DFT results

Ba in 25 nm of Ga24In12N36
functional: VASP (PBE+U)
level position in the gap, Et − E_VBM: 0.9872 eV
energy barrier for electron capture: 0.228 eV
log10 of the trap-assisted (SRH) recombination lifetime: -7.19 s
IQE at J = 1000 A/cm²: 57.4 %

calcium in a 1000 nm film of Ga19In17N36 with a doping density of 3×10^16 cm^-3
functional: VASP (PBE+U)
level position in the gap, Et − E_VBM: 0.4879 eV
voltage under open-circuit conditions: 1.34 V
η: 22.2 %

C defect in 1e17 cm⁻³ doped Ga21In15N36 of thickness 400 nm
functional: VASP (HSE06 on PBE+U geometries)
level position in the gap, Et − E_VBM: 0.7872 eV
voltage under open-circuit conditions: 1.37 V

As center in Al9Ga27N36
functional: HSE06 with charge correction, and PBE+U band edges corrected to HSE06
level position in the gap, Et − E_VBM: 0.7247 eV

C center in Ga32In4N36
functional: HSE06 with charge correction, and PBE+U band edges corrected to HSE06
level position in the gap, Et − E_VBM: 0.8661 eV

Cd center in AlN
functional: VASP (PBE+U)
level position in the gap, Et − E_VBM: 1.086 eV
log₁₀ of the hole capture rate constant: -8.21 cm³/s
DLTS T_max: 547 K
emitted photon energy hν: 4.09 eV

Ba–O in 20 nm of Ga17In19N36
functional: VASP (HSE06 on PBE+U geometries)
level position in the gap, Et − E_VBM: 0.6745 eV
energy barrier for electron capture: 0.0922 eV
common logarithm of the IQE at 10 amperes per square centimeter: -2.99 %

400 nm thick Ga18In18N36 with a doping level of 1E17/cm³ and containing Li-O centers
functional: VASP (PBE+U)
level position in the gap, Et − E_VBM: 0.6798 eV
log10 of the trap-assisted (SRH) recombination lifetime: -9.39 s
voltage under open-circuit conditions: 1.12 V

Hg center in GaN
functional: VASP (PBE)
level position in the gap, Et − E_VBM: 0.5736 eV
activation energy for hole capture: 0.457 eV
DLTS T_max: 320 K
emitted photon energy hν: 2.61 eV

4 nm layer of Ga18In18N36:Sr
functional: VASP (PBE+U)
level position in the gap, Et − E_VBM: 0.7751 eV
log10 of the trap-assisted (SRH) recombination lifetime: -8.89 s
IQE at J = 1000 A/cm²: 12.9 %

Ca center in Al12Ga24N36
functional: VASP (HSE06 on PBE+U geometries)
level position in the gap, Et − E_VBM: 0.9120 eV
log₁₀ of the hole capture rate constant: -6.21 cm³/s
DLTS T_max: 402 K
radiative capture coefficient Cn: 0.164 10⁻¹³ cm³/s

Zn–P center in Ga30In6N36
functional: HSE06 with charge correction, and PBE+U band edges corrected to HSE06
level position in the gap, Et − E_VBM: 0.9268 eV

C–Ge center in Ga30In6N36
functional: VASP (HSE06 on PBE+U geometries)
level position in the gap, Et − E_VBM: 0.4325 eV
activation energy for hole capture: 0.00807 eV
emitted photon energy hν: 1.83 eV
radiative capture coefficient Cn: 2.56 10⁻¹³ cm³/s

10 nm layer of Ga17In19N36:Ca
functional: VASP (PBE+U)
level position in the gap, Et − E_VBM: 0.4944 eV
energy barrier for electron capture: 0.246 eV
log10 of the trap-assisted (SRH) recombination lifetime: -6.73 s

Ba–O in 400 nm of Ga15In21N36, doped to 1e17 cm⁻³
functional: VASP (PBE+U)
level position in the gap, Et − E_VBM: 0.5585 eV
voltage under open-circuit conditions: 0.891 V
log10 of the current density in the dark: -12.9 A/cm²

Ba–O center in GaN
functional: VASP (HSE06 on PBE+U geometries)
level position in the gap, Et − E_VBM: 0.8766 eV
log₁₀ of the hole capture rate constant: -7.82 cm³/s
radiative capture coefficient Cn: 1.04 10⁻¹³ cm³/s

Ca in 10 nm of Ga20In16N36
functional: VASP (PBE+U)
level position in the gap, Et − E_VBM: 0.4694 eV
energy barrier for electron capture: 0.484 eV
log10 of the trap-assisted (SRH) recombination lifetime: -4.09 s
common logarithm of the IQE at 10 amperes per square centimeter: 1.91 %

Mg center in Al10Ga26N36
functional: VASP (PBE+U)
level position in the gap, Et − E_VBM: 0.4290 eV
activation energy for hole capture: 7.92e-05 eV
log₁₀ of the hole capture rate constant: -4.63 cm³/s
DLTS T_max: 173 K

C center in Al13Ga23N36
functional: VASP (PBE+U)
level position in the gap, Et − E_VBM: 1.157 eV
activation energy for hole capture: 0.343 eV
DLTS T_max: 558 K
emitted photon energy hν: 2.45 eV